Q: What does PBEsol give for rock salt CZr in Fm3̄m?
A: The unit cell volume is 102.0 Å³ and the number of formula units Z is 4.

Task: estimate the r²SCAN+rVV10 result for SbSeSn in Pnna.
Answer: volume of the unit cell 805.5 Å³, number of formula units Z 8 and volume per atom 33.56 Å³

Q: What does vdW-DF-cx give for CsCl-type CoTi?
A: The cell volume V (Z = 1) is 25.54 Å³.

Task: estimate the r2SCAN result for B₂Ni in P6/mmm.
Answer: unit cell volume (Z = 1) 23.58 Å³

Task: estimate the LDA result for BiTeBr in P21/m.
Answer: volume of the conventional unit cell (Z = 2) 204.3 Å³ and volume per atom 34.05 Å³

Q: What does HSEsol give for NbSi₂ in Cmcm?
A: The unit-cell volume (12 atoms) is 174.9 Å³.

Q: What does r2SCAN give for Ag₂LuSe₆Sr₂Y in Cm?
A: The cell volume is 621.7 Å³, the number of formula units Z is 2 and the volume per atom is 25.90 Å³.

Task: estimate the WC result for CdHgSeTe in Pmm2.
Answer: cell volume V (4 atoms) 126.8 Å³

Task: estimate the PET-OMat-S (machine-learned potential) result for Y2MoCo2 in Immm.
Answer: conventional cell volume (Z = 2) 187.8 Å³ and volume per atom 18.78 Å³

Q: What does HSE06 give for MgPdSrZn in R3m?
A: The volume of the unit cell (hexagonal axes, Z = 3) is 301.0 Å³ and the volume per atom is 25.09 Å³.

Task: estimate the vdW-DF3-opt1 result for LiMgPdPb in F-43m.
Answer: cell volume (Z = 4) 285.3 Å³ and volume per atom 17.83 Å³

Task: estimate the r2SCAN result for Rh₂Sr₃ in R3̄.
Answer: unit cell volume (hexagonal axes, Z = 9) 1325 Å³